DFT results

At the DFT-r2SCAN level, Y2TaO5 (space group Pnma) shows a net moment of 0.00 μB/formula unit. At the PBE0 level, ThZr2F12 (space group C2/m, monoclinic) shows a total magnetic moment per formula unit of 0.00 μ_B. At the DFT-r2SCAN level, La3VAs5 (space group P63/mcm, hexagonal) shows a total magnetic moment per formula unit of 1.37 μ_B. According to mBEEF, Sr2CoZnO2Se2 (space group P3m1, trigonal) (remark: other calculations of this phase find no net moment) has a total spin moment of 3.00 μB per formula unit. According to DFT-r2SCAN, CsRb(BF4)2 (space group R-3m) has a net magnetic moment of 0.00 μB per formula unit. According to DFT-r2SCAN, Zr5Si3O (space group P63/mcm, hexagonal) has a total magnetic moment of 0.00 μB per formula unit. At the DFT-PBE level, CsCl-type RuSi (space group Pm-3m) shows a net moment per formula unit of 0.00 μB. At the r2SCAN+rVV10 level, BiSnGeO5 (space group P4/mmm, tetragonal) shows a total spin moment per formula unit of 0.00 μB. At the DFT-PBEsol level, ScTiGe (space group P4/nmm, tetragonal) shows a magnetic moment of 0.00 μB per formula unit. At the DFT-r2SCAN level, TiFe2Zn (space group Fm-3m) shows a net magnetisation of 3.8 μB per formula unit. According to DFT-PBEsol, CaZn2Ge2 (space group I4/mmm, tetragonal) has a magnetic moment of 0.00 μB per formula unit. According to DFT-r2SCAN, CsGaCr2O8 (space group C2/m, monoclinic) has a magnetic moment of 0.00 μB per formula unit. According to DFT-r2SCAN, MnSi6C5N2 (space group Pnnm, orthorhombic) has a total magnetic moment of 0.00 μB/formula unit. At the DFT-PBEsol level, FeNi7 (space group Fm-3m, cubic) shows a net moment per formula unit of 7.00 μB. At the r2SCAN+rVV10 level, Th3HfO8 (space group Pm-3m, cubic) shows a total magnetic moment per formula unit of 0.00 μB. According to DFT-HSE06, U2RhTl8 (space group P4/mmm) (remark: another spin order may be lower) has a total spin moment of 5.49 μB/formula unit. According to DFT-r2SCAN, LiCeBe2H8 (space group P-3, trigonal) has a net magnetisation of 1.00 μB per formula unit. According to DFT-r2SCAN, pyrochlore Ca2Ru2O7 has a magnetic moment of 0.00 μB per formula unit. According to DFT-HSE06, LaTi2InC (space group P4/mmm, tetragonal) (remark: another spin order may be lower) has a total magnetic moment of 2.26 μB per formula unit. According to DFT-r2SCAN, Sc2Ni20ZnB6 (space group Fm-3m) has a magnetic moment of 0.00 μB per formula unit. At the r2SCAN+U level, TlMgPuCl6 (space group P-31c) shows a total spin moment of 5.00 μB per formula unit. According to DFT-r2SCAN, Ba3ZrTi2O9 (space group Cm, monoclinic) has a net magnetisation of 0.00 μB per formula unit. According to PBE+U, Ni2SiO4 (space group Fd-3m) (remark: in its own antiferromagnetic order) has a magnetic moment per formula unit of 0.00 μB. According to DFT-r2SCAN, EuAlSiN3 (space group P21) has a net moment per formula unit of 7.00 μB. At the DFT-r2SCAN level, NiIr3Ge4 (space group Pm) shows a magnetic moment per formula unit of 0.00 μB. According to DFT-r2SCAN, Sc2FeCo5B2 (space group P4/mbm, tetragonal) has a net magnetisation of 4.92 μB per formula unit. At the DFT-r2SCAN level, TiNb10Cu (space group P3m1, trigonal) (remark: the magnetic order is undecided) shows a net magnetic moment of 0.47 μB per formula unit. At the DFT-r2SCAN level, LiAgMoO4 (space group Imma, orthorhombic) shows a net moment of 0.00 μB/formula unit. According to DFT-r2SCAN, C36 HfZn2 (space group P63/mmc, hexagonal) has a total magnetic moment per formula unit of 1.0 μB. According to DFT (LDA), MoAu3 (space group I4/mmm, tetragonal) (remark: another spin order may be lower) has a net moment per formula unit of 0.86 μB. At the DFT-PBEsol level, VNi8As2 (space group Immm, orthorhombic) shows a net moment per formula unit of 0.00 μB. At the DFT-r2SCAN level, Ba6Sn5O16 (space group I4/mmm, tetragonal) shows a net moment per formula unit of 0.00 μB.